Simulation summary

compound & symmetry & theory & result \\
\hline
Au₅Sc₄Ca & P4/mmm & r2SCAN & mean atoms-in-molecules (AIM) charge on Ca 1.37 e; mean atoms-in-molecules (AIM) charge on Sc 1.66 e; mean atoms-in-molecules (AIM) charge on Au -1.61 e \\
Ag₆Ge₂O₇ & P2₁ & r2SCAN & mean atoms-in-molecules (AIM) charge on Ag 0.60 e; mean atoms-in-molecules (AIM) charge on Ge 2.41 e; mean atoms-in-molecules (AIM) charge on O -1.20 e \\
Ba₂VO₇P & Cm & r2SCAN & mean atoms-in-molecules (AIM) charge on Ba 1.69 e; mean atoms-in-molecules (AIM) charge on V 2.26 e; mean atoms-in-molecules (AIM) charge on P 3.86 e; mean atoms-in-molecules (AIM) charge on O -1.36 e \\
Y₄SbAsTe₂ & P2/m & r²SCAN+rVV10 & mean atoms-in-molecules (AIM) charge on Y 1.71 e; mean atoms-in-molecules (AIM) charge on Sb -1.88 e; mean atoms-in-molecules (AIM) charge on As -2.03 e; mean atoms-in-molecules (AIM) charge on Te -1.47 e \\
PdSm₂BaO₅ & P4/mbm & r2SCAN & mean atoms-in-molecules (AIM) charge on Ba 1.54 e; mean atoms-in-molecules (AIM) charge on Sm 2.14 e; mean atoms-in-molecules (AIM) charge on Pd 0.74 e; mean atoms-in-molecules (AIM) charge on O -1.31 e \\
Y₈GeP₃S₄ & R3̄m & r2SCAN & mean atoms-in-molecules (AIM) charge on Y 1.80 e; mean atoms-in-molecules (AIM) charge on Ge -2.09 e; mean atoms-in-molecules (AIM) charge on P -2.00 e; mean atoms-in-molecules (AIM) charge on S -1.58 e \\
ZnPtMg & Amm2 & r2SCAN & mean atoms-in-molecules (AIM) charge on Mg 1.61 e; mean atoms-in-molecules (AIM) charge on Pt -1.67 e; mean atoms-in-molecules (AIM) charge on Zn 0.07 e \\
NbTi & P2₁/m & r2SCAN & mean atoms-in-molecules (AIM) charge on Ti 0.71 e; mean atoms-in-molecules (AIM) charge on Nb -0.71 e \\
RhSrBaO₃ & C2/m & r2SCAN & mean atoms-in-molecules (AIM) charge on Ba 1.48 e; mean atoms-in-molecules (AIM) charge on Sr 1.57 e; mean atoms-in-molecules (AIM) charge on Rh 0.75 e; mean atoms-in-molecules (AIM) charge on O -1.27 e \\
C₁₀H₂₆Cl₂N₆NiO₈ & P1̄ & r²SCAN+rVV10 & mean atoms-in-molecules (AIM) charge on N -1.32 e; mean atoms-in-molecules (AIM) charge on H 0.39 e; mean atoms-in-molecules (AIM) charge on Ni 1.38 e; mean atoms-in-molecules (AIM) charge on C 0.77 e; mean atoms-in-molecules (AIM) charge on O -1.24 e; mean atoms-in-molecules (AIM) charge on Cl -0.76 e \\
MgScY₂ & P4/mmm & r2SCAN & mean atoms-in-molecules (AIM) charge on Y 0.77 e; mean atoms-in-molecules (AIM) charge on Sc -0.71 e; mean atoms-in-molecules (AIM) charge on Mg -0.83 e \\
ZnRhRuZr & Pmmm & r2SCAN & mean atoms-in-molecules (AIM) charge on Zr 1.62 e; mean atoms-in-molecules (AIM) charge on Ru -0.85 e; mean atoms-in-molecules (AIM) charge on Rh -0.96 e; mean atoms-in-molecules (AIM) charge on Zn 0.19 e \\